DFT results

Compound; Space group; Functional; Result
BeHgS₂; #8; DFT (r2SCAN); "hole mass (along b) 0.26 m_e; hole mass (at 13° from the normal to the ab plane) 1.1 m_e; hole mass (at 13° from a) 9.0 m_e"
ZnV2O6; C2/c; DFT (r2SCAN); "hole mass (along b) 1.5 m_e; hole mass (at 2° from a) 1.9 m_e; hole mass (at 2° from the normal to the ab plane) 3.7 m_e"
C₂₆H₃₆N₂O₁₀Zn; #5; r²SCAN+rVV10; "hole mass (along b) 3.5 m_e; hole mass (at 7° from a) 39 m_e"
GeIr2Se5; P2/m; r²SCAN+rVV10; "hole mass (at 2° from a) 0.71 m_e; hole mass (at 2° from the normal to the ab plane) 3.3 m_e; hole mass (along b) 5.8 m_e"
GaO₆SbSr₂; #14; DFT (r2SCAN); "hole mass (along b) 1.2 m_e; hole mass (along a) 1.5 m_e; hole mass (normal to the ab plane) 3.4 m_e"
BiO₈P₂Y; #119; DFT (r2SCAN); "hole mass (in the ab plane) 0.66 m_e; hole mass (along c) 11 m_e"
As₂CrO₈Ra; #12; r²SCAN+U; "hole mass (along b) 7.0 m_e; hole mass (at 8° from the normal to the bc plane) 9.8 m_e; hole mass (at 8° from c) 36 m_e"
Ba₂S₆TaTi; #166; DFT (r2SCAN); "hole mass (in the ab plane) 1.1 m_e; hole mass (along c) 7.1 m_e"